r2SCAN+rVV10 run on GeAsTe3 (P-31m, trigonal) finished: Ge c-axis RMS displacement at 298 K = 0.148 Å, root-mean-square displacement of germanium perpendicular to the c axis at 298 K = 0.124 Å, As c-axis RMS displacement at 298 K = 0.184 Å, root-mean-square displacement of arsenic perpendicular to the c axis at 298 K = 0.153 Å, Te c-axis RMS displacement at 298 K = 0.146 Å, root-mean-square displacement of tellurium perpendicular to the c axis at 298 K = 0.134 Å
r²SCAN run on Ba4ZrN4 (P-1) finished: square root of the a-axis mean-square displacement of Ba at 298 K = 0.110 Å, rms displacement of Ba along the b axis at 298 K = 0.117 Å, Ba c-axis RMS displacement at 298 K = 0.112 Å, square root of the a-axis mean-square displacement of Zr at 298 K = 0.085 Å, rms displacement of Zr along the b axis at 298 K = 0.088 Å, Zr c-axis RMS displacement at 298 K = 0.085 Å
r²SCAN run on GaCu2BS4 (I-4, tetragonal) finished: S c-axis RMS displacement at 298 K = 0.080 Å, root-mean-square displacement of sulfur perpendicular to the c axis at 298 K = 0.077 Å
r²SCAN run on Na3AlP2 (Ibam) finished: square root of the a-axis mean-square displacement of Na at 298 K = 0.158 Å, rms displacement of Na along the b axis at 298 K = 0.158 Å, Na c-axis RMS displacement at 298 K = 0.184 Å, square root of the a-axis mean-square displacement of Al at 298 K = 0.103 Å, rms displacement of Al along the b axis at 298 K = 0.100 Å, Al c-axis RMS displacement at 298 K = 0.096 Å
r2SCAN+rVV10 run on AlInAg2Se4 (I-4, tetragonal) finished: Ag c-axis RMS displacement at 298 K = 0.200 Å, root-mean-square displacement of silver perpendicular to the c axis at 298 K = 0.199 Å, In c-axis RMS displacement at 298 K = 0.130 Å, root-mean-square displacement of indium perpendicular to the c axis at 298 K = 0.132 Å, Al c-axis RMS displacement at 298 K = 0.119 Å, root-mean-square displacement of aluminum perpendicular to the c axis at 298 K = 0.120 Å
r2SCAN+rVV10 run on potassium hexaiodotechnetate(IV) (P2_1/c, monoclinic) finished: square root of the a-axis mean-square displacement of K at 298 K = 0.228 Å, rms displacement of K along the b axis at 298 K = 0.220 Å, K c-axis RMS displacement at 298 K = 0.214 Å, square root of the a-axis mean-square displacement of Tc at 298 K = 0.150 Å, rms displacement of Tc along the b axis at 298 K = 0.153 Å, Tc c-axis RMS displacement at 298 K = 0.150 Å
r²SCAN run on beta-K2SO4-type thallium selenate finished: square root of the a-axis mean-square displacement of O at 298 K = 0.251 Å, rms displacement of O along the b axis at 298 K = 0.229 Å, O c-axis RMS displacement at 298 K = 0.257 Å
r²SCAN run on dissakisite-(La) (CaLaMgAl2Si3O13H) finished: square root of the a-axis mean-square displacement of Mg at 298 K = 0.070 Å, rms displacement of Mg along the b axis at 298 K = 0.079 Å, Mg c-axis RMS displacement at 298 K = 0.076 Å, square root of the a-axis mean-square displacement of Al at 298 K = 0.064 Å, rms displacement of Al along the b axis at 298 K = 0.056 Å, Al c-axis RMS displacement at 298 K = 0.067 Å
r²SCAN run on Ca2PF (Pmmn, orthorhombic) finished: square root of the a-axis mean-square displacement of Ca at 298 K = 0.094 Å, rms displacement of Ca along the b axis at 298 K = 0.090 Å, Ca c-axis RMS displacement at 298 K = 0.093 Å, square root of the a-axis mean-square displacement of P at 298 K = 0.082 Å, rms displacement of P along the b axis at 298 K = 0.094 Å, P c-axis RMS displacement at 298 K = 0.093 Å
r²SCAN run on Ga4BaO7 (Pmn2_1, orthorhombic) finished: square root of the a-axis mean-square displacement of O at 298 K = 0.100 Å, rms displacement of O along the b axis at 298 K = 0.119 Å, O c-axis RMS displacement at 298 K = 0.111 Å
r2SCAN+rVV10 run on PaS2I (Pmmn, orthorhombic) finished: square root of the a-axis mean-square displacement of Pa at 298 K = 0.078 Å, rms displacement of Pa along the b axis at 298 K = 0.082 Å, Pa c-axis RMS displacement at 298 K = 0.099 Å, square root of the a-axis mean-square displacement of S at 298 K = 0.091 Å, rms displacement of S along the b axis at 298 K = 0.091 Å, S c-axis RMS displacement at 298 K = 0.108 Å
r2SCAN+rVV10 run on Pa2N3Cl (C2/m, monoclinic) finished: square root of the a-axis mean-square displacement of Cl at 298 K = 0.097 Å, rms displacement of Cl along the b axis at 298 K = 0.104 Å, Cl c-axis RMS displacement at 298 K = 0.110 Å
r2SCAN+U run on chromium(II) orthosilicate (Fddd, orthorhombic) finished: square root of the a-axis mean-square displacement of Cr at 298 K = 0.068 Å, rms displacement of Cr along the b axis at 298 K = 0.098 Å, Cr c-axis RMS displacement at 298 K = 0.065 Å, square root of the a-axis mean-square displacement of Si at 298 K = 0.055 Å, rms displacement of Si along the b axis at 298 K = 0.071 Å, Si c-axis RMS displacement at 298 K = 0.059 Å
r²SCAN run on RhBiO3 (Pnma, orthorhombic) finished: square root of the a-axis mean-square displacement of O at 298 K = 0.086 Å, rms displacement of O along the b axis at 298 K = 0.104 Å, O c-axis RMS displacement at 298 K = 0.083 Å
r2SCAN+U run on SnFeCo2O6 (R3, rhombohedral) finished: Co c-axis RMS displacement at 298 K = 0.066 Å, root-mean-square displacement of cobalt perpendicular to the c axis at 298 K = 0.057 Å, Fe c-axis RMS displacement at 298 K = 0.065 Å, root-mean-square displacement of iron perpendicular to the c axis at 298 K = 0.060 Å, Sn c-axis RMS displacement at 298 K = 0.056 Å, root-mean-square displacement of tin perpendicular to the c axis at 298 K = 0.055 Å
r2SCAN+rVV10 run on MgCaSrSbAs (Cmc2_1, orthorhombic) finished: square root of the a-axis mean-square displacement of As at 298 K = 0.091 Å, rms displacement of As along the b axis at 298 K = 0.094 Å, As c-axis RMS displacement at 298 K = 0.090 Å
r2SCAN+rVV10 run on CuKS (Pnma, orthorhombic) finished: square root of the a-axis mean-square displacement of K at 298 K = 0.193 Å, rms displacement of K along the b axis at 298 K = 0.179 Å, K c-axis RMS displacement at 298 K = 0.201 Å, square root of the a-axis mean-square displacement of Cu at 298 K = 0.190 Å, rms displacement of Cu along the b axis at 298 K = 0.152 Å, Cu c-axis RMS displacement at 298 K = 0.179 Å
r2SCAN+rVV10 run on Ba2HgS3 (Pnma) finished: square root of the a-axis mean-square displacement of S at 298 K = 0.105 Å, rms displacement of S along the b axis at 298 K = 0.104 Å, S c-axis RMS displacement at 298 K = 0.109 Å
r²SCAN run on Ru7Co (P-6m2, hexagonal) finished: Co c-axis RMS displacement at 298 K = 0.058 Å, root-mean-square displacement of cobalt perpendicular to the c axis at 298 K = 0.061 Å, Ru c-axis RMS displacement at 298 K = 0.052 Å, root-mean-square displacement of ruthenium perpendicular to the c axis at 298 K = 0.050 Å
r²SCAN run on Rb2ZrI6O18 (R-3, rhombohedral) finished: O c-axis RMS displacement at 298 K = 0.134 Å, root-mean-square displacement of oxygen perpendicular to the c axis at 298 K = 0.137 Å
r2SCAN+rVV10 run on CaSr2Ba3Te6 (C2/m, monoclinic) finished: square root of the a-axis mean-square displacement of Ca at 298 K = 0.117 Å, rms displacement of Ca along the b axis at 298 K = 0.122 Å, Ca c-axis RMS displacement at 298 K = 0.119 Å, square root of the a-axis mean-square displacement of Te at 298 K = 0.109 Å, rms displacement of Te along the b axis at 298 K = 0.108 Å, Te c-axis RMS displacement at 298 K = 0.108 Å
r²SCAN run on NbCu3TeSe3 (R3m, rhombohedral) finished: Se c-axis RMS displacement at 298 K = 0.103 Å, root-mean-square displacement of selenium perpendicular to the c axis at 298 K = 0.100 Å
r²SCAN run on YCuHfS4 (Imma) finished: square root of the a-axis mean-square displacement of Hf at 298 K = 0.081 Å, rms displacement of Hf along the b axis at 298 K = 0.092 Å, Hf c-axis RMS displacement at 298 K = 0.082 Å, square root of the a-axis mean-square displacement of S at 298 K = 0.085 Å, rms displacement of S along the b axis at 298 K = 0.091 Å, S c-axis RMS displacement at 298 K = 0.087 Å
r²SCAN run on delta-aluminum oxyhydroxide (Pmn2_1, orthorhombic) finished: square root of the a-axis mean-square displacement of Al at 298 K = 0.052 Å, rms displacement of Al along the b axis at 298 K = 0.058 Å, Al c-axis RMS displacement at 298 K = 0.056 Å, square root of the a-axis mean-square displacement of O at 298 K = 0.060 Å, rms displacement of O along the b axis at 298 K = 0.060 Å, O c-axis RMS displacement at 298 K = 0.060 Å
r2SCAN+U run on LaCr3(BO3)4 (R32) finished: La c-axis RMS displacement at 298 K = 0.081 Å, root-mean-square displacement of lanthanum perpendicular to the c axis at 298 K = 0.077 Å, Cr c-axis RMS displacement at 298 K = 0.063 Å, root-mean-square displacement of chromium perpendicular to the c axis at 298 K = 0.056 Å, B c-axis RMS displacement at 298 K = 0.076 Å, root-mean-square displacement of boron perpendicular to the c axis at 298 K = 0.064 Å
r²SCAN run on Pd2MgCa2 (Immm, orthorhombic) finished: square root of the a-axis mean-square displacement of Pd at 298 K = 0.100 Å, rms displacement of Pd along the b axis at 298 K = 0.108 Å, Pd c-axis RMS displacement at 298 K = 0.116 Å
r²SCAN run on SrSiB2O6 (R-3, rhombohedral) finished: Sr c-axis RMS displacement at 298 K = 0.076 Å, root-mean-square displacement of strontium perpendicular to the c axis at 298 K = 0.086 Å, Si c-axis RMS displacement at 298 K = 0.072 Å, root-mean-square displacement of silicon perpendicular to the c axis at 298 K = 0.055 Å, B c-axis RMS displacement at 298 K = 0.076 Å, root-mean-square displacement of boron perpendicular to the c axis at 298 K = 0.061 Å
r2SCAN+rVV10 run on Ag3TaTe2Se2 (Cmm2) finished: square root of the a-axis mean-square displacement of Ag at 298 K = 0.172 Å, rms displacement of Ag along the b axis at 298 K = 0.175 Å, Ag c-axis RMS displacement at 298 K = 0.178 Å, square root of the a-axis mean-square displacement of Ta at 298 K = 0.111 Å, rms displacement of Ta along the b axis at 298 K = 0.112 Å, Ta c-axis RMS displacement at 298 K = 0.116 Å
r²SCAN run on Lu4Sr3O9 (R3, rhombohedral) finished: Sr c-axis RMS displacement at 298 K = 0.098 Å, root-mean-square displacement of strontium perpendicular to the c axis at 298 K = 0.085 Å, Lu c-axis RMS displacement at 298 K = 0.064 Å, root-mean-square displacement of lutetium perpendicular to the c axis at 298 K = 0.066 Å, O c-axis RMS displacement at 298 K = 0.090 Å, root-mean-square displacement of oxygen perpendicular to the c axis at 298 K = 0.091 Å
r²SCAN run on Zn5V4 (I4/mmm, tetragonal) finished: V c-axis RMS displacement at 298 K = 0.074 Å, root-mean-square displacement of vanadium perpendicular to the c axis at 298 K = 0.073 Å, Zn c-axis RMS displacement at 298 K = 0.094 Å, root-mean-square displacement of zinc perpendicular to the c axis at 298 K = 0.086 Å
r2SCAN+U run on VMnLiF6 (P4_2nm, tetragonal) finished: Li c-axis RMS displacement at 298 K = 0.119 Å, root-mean-square displacement of lithium perpendicular to the c axis at 298 K = 0.146 Å, Mn c-axis RMS displacement at 298 K = 0.085 Å, root-mean-square displacement of manganese perpendicular to the c axis at 298 K = 0.100 Å, V c-axis RMS displacement at 298 K = 0.078 Å, root-mean-square displacement of vanadium perpendicular to the c axis at 298 K = 0.083 Å
r²SCAN run on Na2BeGeO4 (P21/c) finished: square root of the a-axis mean-square displacement of Na at 298 K = 0.090 Å, rms displacement of Na along the b axis at 298 K = 0.115 Å, Na c-axis RMS displacement at 298 K = 0.125 Å, square root of the a-axis mean-square displacement of Be at 298 K = 0.079 Å, rms displacement of Be along the b axis at 298 K = 0.079 Å, Be c-axis RMS displacement at 298 K = 0.078 Å